First-principles data

compound  space group  functional  result
cubic HgAgLa₂  Fm3̄m, #225  PET-OMAD-S (machine-learned potential)  cell volume V (16 atoms) 441.2 Å³
orthorhombic ZnHg₂Te₃  Imm2, #44  LDA  cell volume V 372.2 Å³; number of formula units Z 2; volume per atom 31.01 Å³
tetragonal ZnBaGe₃  I4mm, #107  r²SCAN  cell volume V (Z = 2) 225.7 Å³
orthorhombic NiMg₄Ge  Cmce, #64  r²SCAN  cell volume V 1816 Å³; number of formula units Z 16; volume per atom 18.92 Å³
BaPbMnSe3  Cmcm  r2SCAN+rVV10  cell volume V 699.4 Å³; number of formula units Z 4
tetragonal Y₂SbO₂  I4/mmm, #139  GGA-PBEsol  cell volume V (10 atoms) 190.6 Å³
Mo2S3  P21/m  PET-OMat-S (machine-learned potential)  cell volume V 166.6 Å³; number of formula units Z 2
triclinic Co₃Ca₂O₈  P1̄, #2  r2SCAN+U  cell volume V (13 atoms) 144.2 Å³
cubic AlInS₃  Pm3̄m, #221  LAK  cell volume V (5 atoms) 103.8 Å³; volume per atom 20.76 Å³
rock-salt InSb  Fm-3m  LDA  cell volume V (8 atoms) 215.7 Å³; volume per atom 26.96 Å³
tetragonal SnLu₄GeTe₂  I4̄, #82  HSE06  cell volume V 610.1 Å³; number of formula units Z 2; volume per atom 38.13 Å³
orthorhombic Al₃NiCoIr  Amm2, #38  SevenNet-l3i5 (machine-learned potential)  cell volume V 151.1 Å³; number of formula units Z 2
tetragonal ZnFeTa₂  P4/mmm, #123  LDA  cell volume V 56.79 Å³; number of formula units Z 1
monoclinic Al₄SiGe₃P₄  Cm, #8  GGA-PBEsol  cell volume V 506.2 Å³; number of formula units Z 2
LuHgPb  Cmmm  r²SCAN  cell volume V (12 atoms) 302.5 Å³
NbSeBr  F-43m  GGA-PBEsol  cell volume V 1093 Å³; number of formula units Z 16
PdRhRu12  P2/m  HSE06  cell volume V (14 atoms) 187.4 Å³
triclinic Sc₅GdTeO₁₂  P1, #1  r²SCAN  cell volume V (19 atoms) 225.2 Å³
hexagonal SnZnLa  P6̄m2, #187  r²SCAN  cell volume V 79.35 Å³; number of formula units Z 1; volume per atom 26.45 Å³
trigonal YLi₂NaSb₂  P3̄m1, #164  r²SCAN  cell volume V 136.7 Å³; number of atoms in the cell 6
monoclinic Ba₂GeS₂Se₂  P2₁/m, #11  r²SCAN  cell volume V 416.2 Å³; number of formula units Z 2
orthorhombic CuAsF₇  Imma, #74  r2SCAN+rVV10  cell volume V 468.7 Å³; number of formula units Z 4
UO2  Fm-3m  optB86b-vdW  cell volume V 157.0 Å³; number of formula units Z 4
rhombohedral trinickel carbide  -  PET-OMAD-S (machine-learned potential)  cell volume V (hexagonal axes, Z = 6) 226.9 Å³
trigonal InAl₂Y₃N₆  P31m, #157  LAK  cell volume V (Z = 1) 183.7 Å³
CaLa2HfZn4  R-3m  GGA-PBE  cell volume V (hexagonal axes, Z = 3) 565.1 Å³
rhombohedral SrBaPCl  R3m, #160  PET-MAD-S 1.6 (machine-learned potential)  cell volume V (hexagonal axes) 393.9 Å³; number of atoms in the cell 12
hexagonal PtNbS₂Se₂  P6̄m2, #187  rev-vdW-DF2  cell volume V (6 atoms) 119.2 Å³; volume per atom 19.86 Å³
Pr2GeP  Cmcm  HSE06  cell volume V 419.5 Å³; number of atoms in the cell 16
Mo3Ir  Pm-3n  PET-OMat-S (machine-learned potential)  cell volume V (8 atoms) 123.8 Å³; volume per atom 15.47 Å³
tetragonal Be₂ZnTe₃  I4̄m2, #119  r²SCAN  cell volume V 294.6 Å³; number of formula units Z 2
hexagonal CoVNb₂  P6̄m2, #187  r²SCAN  cell volume V (Z = 3) 181.8 Å³